Simulation summary

Sr<sub>2</sub>Ir<sub>4</sub>GaSn<sub>3</sub> [No. 115] was studied in DFT-r2SCAN, where its optical reflectivity R at 450 nm equals 53 %, its optical reflectivity R at 550 nm equals 54 %, its optical reflectivity R at 633 nm equals 55 % and its optical reflectivity R at 650 nm equals 57 %.
Within r2SCAN+rVV10, As<sub>8</sub>Se<sub>3</sub> [No. 166] is found to have an optical reflectivity R at 450 nm of 61 %, an optical reflectivity R at 550 nm of 58 %, an optical reflectivity R at 633 nm of 55 % and an optical reflectivity R at 650 nm of 55 %.
Within r2SCAN+rVV10, La<sub>6</sub>Sb<sub>3</sub>P<sub>2</sub>Te [No. 12] is found to have an optical reflectivity R at 450 nm of 36 %, an optical reflectivity R at 550 nm of 33 %, an optical reflectivity R at 633 nm of 33 % and an optical reflectivity R at 650 nm of 33 %.
Sc3IrB7 [Cmcm] was studied in DFT-r2SCAN, where its optical reflectivity R at 450 nm equals 40 %, its optical reflectivity R at 550 nm equals 44 %, its optical reflectivity R at 633 nm equals 42 % and its optical reflectivity R at 650 nm equals 41 %.
Pd9AuTe2 [P4/mmm] was studied in DFT-r2SCAN, where its optical reflectivity R at 450 nm equals 61 %, its optical reflectivity R at 550 nm equals 63 %, its optical reflectivity R at 633 nm equals 68 % and its optical reflectivity R at 650 nm equals 68 %.
Y<sub>2</sub>Ir<sub>5</sub>P<sub>2</sub> [No. 123] was studied in DFT-r2SCAN, where its optical reflectivity R at 450 nm equals 55 %, its optical reflectivity R at 550 nm equals 56 %, its optical reflectivity R at 633 nm equals 57 % and its optical reflectivity R at 650 nm equals 57 %.
La<sub>6</sub>InSe<sub>5</sub> [No. 12] was studied in r2SCAN+rVV10, where its optical reflectivity R at 450 nm equals 21 %, its optical reflectivity R at 550 nm equals 32 %, its optical reflectivity R at 633 nm equals 32 % and its optical reflectivity R at 650 nm equals 34 %.
NbNiRhZn [No. 119] was studied in DFT-r2SCAN, where its optical reflectivity R at 450 nm equals 54 %, its optical reflectivity R at 550 nm equals 59 %, its optical reflectivity R at 633 nm equals 56 % and its optical reflectivity R at 650 nm equals 57 %.
MgPd<sub>6</sub>As<sub>2</sub> [No. 12] was studied in DFT-r2SCAN, where its optical reflectivity R at 450 nm equals 46 %, its optical reflectivity R at 550 nm equals 49 %, its optical reflectivity R at 633 nm equals 54 % and its optical reflectivity R at 650 nm equals 56 %.
Ta<sub>8</sub>WMo<sub>2</sub> [No. 12] was studied in DFT-r2SCAN, where its optical reflectivity R at 450 nm equals 50 %, its optical reflectivity R at 550 nm equals 52 %, its optical reflectivity R at 633 nm equals 53 % and its optical reflectivity R at 650 nm equals 53 %.
Within r2SCAN+rVV10, SrInP [Pnma] is found to have an optical reflectivity R at 450 nm of 41 %, an optical reflectivity R at 550 nm of 41 %, an optical reflectivity R at 633 nm of 37 % and an optical reflectivity R at 650 nm of 36 %.
Within DFT-r2SCAN, ScZrGa6 [P4/mmm] is found to have an optical reflectivity R at 450 nm of 65 %, an optical reflectivity R at 550 nm of 63 %, an optical reflectivity R at 633 nm of 60 % and an optical reflectivity R at 650 nm of 59 %.